First-principles data

Formula & Symmetry & Functional & Remark & Result \\
\hline
coloradoite (mercury telluride) & - & r2SCAN meta-GGA & - & unit-cell volume (8 atoms) 283.4 Å³ \\
monoclinic HfTiV$_2$O$_8$ & Pm & DFT (PBEsol) & - & unit-cell volume 199.7 Å³; number of atoms in the cell 12; volume per atom 16.64 Å³ \\
MgYZn2Pb & I-4m2 & r²SCAN-L & - & cell volume 215.8 Å³; number of formula units Z 2; volume per atom 21.58 Å³ \\
Ca2Cu2PAs & P-6m2 & r2SCAN meta-GGA & - & unit cell volume 114.5 Å³; number of formula units Z 1 \\
rhombohedral Cd$_2$SeTe & R3m & revPBE+D3(BJ) & - & cell volume (hexagonal axes) 374.3 Å³; number of formula units Z 3; volume per atom 31.20 Å³ \\
Y4SiSbTe2 & P2/m & r²SCAN+rVV10 & - & volume of the conventional unit cell 226.6 Å³; number of formula units Z 1; volume per atom 28.33 Å³ \\
orthorhombic VRuPtAu & Pmmm & r2SCAN meta-GGA & doubtful & unit cell volume (4 atoms) 59.70 Å³; volume per atom 14.93 Å³ \\
CuAu-ordered InGaP2 & P-4m2 & DFT (PBE) & - & cell volume V (4 atoms) 94.43 Å³; volume per atom 23.61 Å³ \\
Li2MgZnSb2 & P-4m2 & BEEF-vdW & - & unit cell volume 141.7 Å³; number of formula units Z 1 \\
PtCu3 & I4/mmm & r2SCAN meta-GGA & - & unit cell volume (16 atoms) 200.6 Å³ \\
tetragonal LaPdCuAs$_2$ & I$\bar{4}$m2 & r2SCAN meta-GGA & - & volume of the unit cell 192.1 Å³; number of atoms in the cell 10; volume per atom 19.21 Å³ \\
rhombohedral mercury(II) hydroxide fluoride (Hg(OH)F) & R3m & r²SCAN+rVV10 & - & cell volume V (hexagonal axes, 12 atoms) 161.2 Å³; volume per atom 13.43 Å³ \\
VIr & Cmcm & r²SCAN+SOC & - & volume of the conventional unit cell (Z = 8) 218.6 Å³; volume per atom 13.66 Å³ \\
orthorhombic Pt$_3$Sb$_2$ & Ibam & PET-MAD-S 1.6 (machine-learned potential) & - & unit cell volume (Z = 4) 388.8 Å³ \\
C49-titanium disilicide & - & PET-OMat-S (machine-learned potential) & - & unit cell volume (12 atoms) 172.7 Å³; volume per atom 14.40 Å³ \\
orthorhombic NaIn$_2$VCl$_6$ & Pnnm & r²SCAN+U+rVV10 & - & unit-cell volume (Z = 2) 509.8 Å³; volume per atom 25.49 Å³ \\
NaDySe2 & R-3m & r²SCAN+rVV10 & - & unit cell volume (hexagonal axes) 300.0 Å³; number of atoms in the cell 12 \\
orthorhombic strontium zirconate (SrZrO$_3$) & Amm2 & CHGNet 0.3.0 (machine-learned potential) & - & volume of the conventional unit cell 148.9 Å³; number of atoms in the cell 10; volume per atom 14.89 Å³ \\
tetragonal CaCuAg$_5$ & I$\bar{4}$m2 & DFT (PBEsol) & - & volume of the unit cell (14 atoms) 252.3 Å³ \\
Ba5Sb2OTe & P4/mmm & DFT (PBEsol) & - & unit cell volume (9 atoms) 334.0 Å³ \\
tetragonal Sn$_2$HgBi$_2$ & P4/mbm & DFT (PBEsol) & - & unit cell volume 292.4 Å³; number of formula units Z 2 \\
LiMn2Pd3 & C2/m & r2SCAN meta-GGA & - & unit cell volume 346.1 Å³; number of formula units Z 4 \\
ZrTiSe4 & P2/m & r²SCAN+D3(BJ) & - & volume of the conventional unit cell 142.0 Å³; number of formula units Z 1 \\
trigonal CaAl$_2$C$_2$ & P$\bar{3}$m1 & PET-MAD-S 1.6 (machine-learned potential) & - & cell volume 65.49 Å³; number of atoms in the cell 5 \\